Simulation summary

Pd5 Sb3 Sr1 (Cmcm, orthorhombic) / r2SCAN / shear modulus: 23 GPa / modulus of elasticity in tension: 65 GPa
Al1 Au1 Ca1 Ga1 (Cmc2_1, orthorhombic) / r2SCAN / shear modulus: 47.5 GPa / modulus of elasticity in tension: 118 GPa / Poisson's ratio σ: 0.25 / volumetric mass density: 7.04 g cm⁻³ / inverse volume compressibility: 76.0 GPa / Ranganathan–Ostoja-Starzewski anisotropy index: 0.41
Ca6 Li2 O11 Sc4 (Pmmm, orthorhombic) / r2SCAN / shear modulus: 73 GPa / modulus of elasticity in tension: 183 GPa
Ni2 Pd1 Rh1 Si2 (P4mm, tetragonal) / r2SCAN / shear modulus: 79.2 GPa / modulus of elasticity in tension: 212 GPa / Poisson's ratio σ: 0.34 / volumetric mass density: 8.64 g cm⁻³ / inverse volume compressibility: 220 GPa / Ranganathan–Ostoja-Starzewski anisotropy index: 1.2
MgHg2CdTe4 (I-42m) / r2SCAN+rVV10 / shear modulus: 13.2 GPa / modulus of elasticity in tension: 35.8 GPa / Poisson's ratio σ: 0.36 / volumetric mass density: 6.33 g cm⁻³ / inverse volume compressibility: 41.6 GPa / Ranganathan–Ostoja-Starzewski anisotropy index: 1.1
Bi2Cu(SeO3)4 (P21/c) / r2SCAN / shear modulus: 20.2 GPa / modulus of elasticity in tension: 52.0 GPa / Poisson's ratio σ: 0.29 / volumetric mass density: 5.56 g cm⁻³ / inverse volume compressibility: 38.0 GPa / Ranganathan–Ostoja-Starzewski anisotropy index: 2.1
Bi4 Mo1 O12 Te1 (P2_1, monoclinic) / r2SCAN / shear modulus: 55 GPa / modulus of elasticity in tension: 129 GPa
Ba8IrAu2 (C2/m) / r2SCAN+rVV10 / shear modulus: 5.5 GPa / modulus of elasticity in tension: 14.4 GPa / Poisson's ratio σ: 0.31 / volumetric mass density: 5.13 g cm⁻³ / inverse volume compressibility: 12.1 GPa / Ranganathan–Ostoja-Starzewski anisotropy index: 0.82
Bi1 La7 O12 (R-3, rhombohedral) / r2SCAN+rVV10 / shear modulus: 41 GPa / modulus of elasticity in tension: 110 GPa
Ca1 Ni12 (I4/mmm, tetragonal) / r2SCAN / shear modulus: 78.7 GPa / modulus of elasticity in tension: 203 GPa / Poisson's ratio σ: 0.29 / volumetric mass density: 8.00 g cm⁻³ / inverse volume compressibility: 163 GPa / Ranganathan–Ostoja-Starzewski anisotropy index: 0.28
Bi4F15 (R-3c) / r2SCAN / shear modulus: 23.4 GPa / modulus of elasticity in tension: 61.4 GPa / Poisson's ratio σ: 0.31 / volumetric mass density: 6.26 g cm⁻³ / inverse volume compressibility: 52.5 GPa / Ranganathan–Ostoja-Starzewski anisotropy index: 2.4
B1 C9 F5 K1 N3 (P2_1/c, monoclinic) / r2SCAN / shear modulus: 4.4 GPa / modulus of elasticity in tension: 11.5 GPa / Poisson's ratio σ: 0.32 / volumetric mass density: 1.74 g cm⁻³ / inverse volume compressibility: 10.4 GPa / Ranganathan–Ostoja-Starzewski anisotropy index: 0.58
Ti4TaMo (C2/m) / r2SCAN / shear modulus: 53.5 GPa / modulus of elasticity in tension: 142 GPa / Poisson's ratio σ: 0.33 / volumetric mass density: 7.69 g cm⁻³ / inverse volume compressibility: 140 GPa
Y2PtIn8 (P4/mmm) / r2SCAN / shear modulus: 30.2 GPa / modulus of elasticity in tension: 79.1 GPa / Poisson's ratio σ: 0.31 / volumetric mass density: 8.19 g cm⁻³ / inverse volume compressibility: 70.0 GPa / Ranganathan–Ostoja-Starzewski anisotropy index: 0.09
C4H5ON2I (P-1, triclinic) / r2SCAN+rVV10 / shear modulus: 5.7 GPa / modulus of elasticity in tension: 14.9 GPa / Poisson's ratio σ: 0.30 / volumetric mass density: 2.46 g cm⁻³ / inverse volume compressibility: 11.3 GPa / Ranganathan–Ostoja-Starzewski anisotropy index: 4.8
Cu3 Sr1 Zn2 (Cmcm, orthorhombic) / r2SCAN / shear modulus: 27.6 GPa / modulus of elasticity in tension: 73.5 GPa / Poisson's ratio σ: 0.33 / volumetric mass density: 6.52 g cm⁻³ / inverse volume compressibility: 71.3 GPa / Ranganathan–Ostoja-Starzewski anisotropy index: 0.42
Na4 O3 Zn1 (Cc, monoclinic) / r2SCAN+U / shear modulus: 20.8 GPa / modulus of elasticity in tension: 55.1 GPa
Cu2 S2 Se1 Zr1 (C2/m, monoclinic) / r2SCAN / shear modulus: 22.0 GPa / modulus of elasticity in tension: 57.7 GPa / Poisson's ratio σ: 0.31 / volumetric mass density: 4.96 g cm⁻³ / inverse volume compressibility: 44.8 GPa / Ranganathan–Ostoja-Starzewski anisotropy index: 1.2
Fe1 Sc2 Si1 Sn1 (C2/m, monoclinic) / r2SCAN / shear modulus: 56.5 GPa / modulus of elasticity in tension: 141 GPa / Poisson's ratio σ: 0.25 / volumetric mass density: 5.22 g cm⁻³ / inverse volume compressibility: 93.0 GPa / Ranganathan–Ostoja-Starzewski anisotropy index: 0.07
Cs1 N5 Zr4 (R-3m, rhombohedral) / PBEsol / shear modulus: 93 GPa / modulus of elasticity in tension: 236 GPa
In1 Rb1 Te2 (I4/mcm, tetragonal) / r2SCAN+rVV10 / shear modulus: 13.2 GPa / modulus of elasticity in tension: 32.6 GPa / Poisson's ratio σ: 0.24 / volumetric mass density: 5.27 g cm⁻³ / inverse volume compressibility: 20.2 GPa / Ranganathan–Ostoja-Starzewski anisotropy index: 0.26
MgCrO4 (magnesium chromate(VI)) (Cmcm, orthorhombic) / r2SCAN / shear modulus: 48.1 GPa / modulus of elasticity in tension: 118 GPa / Poisson's ratio σ: 0.23 / volumetric mass density: 3.22 g cm⁻³ / inverse volume compressibility: 66.9 GPa / Ranganathan–Ostoja-Starzewski anisotropy index: 0.41
Ga1 Mn6 Nb6 Si4 Zn1 (C2/m, monoclinic) / r2SCAN / shear modulus: 118 GPa / modulus of elasticity in tension: 285 GPa
Co1 Ni1 P2 Ti4 (Pm, monoclinic) / r2SCAN / shear modulus: 92.2 GPa / modulus of elasticity in tension: 235 GPa / Poisson's ratio σ: 0.28 / volumetric mass density: 5.57 g cm⁻³ / inverse volume compressibility: 174 GPa / Ranganathan–Ostoja-Starzewski anisotropy index: 0.61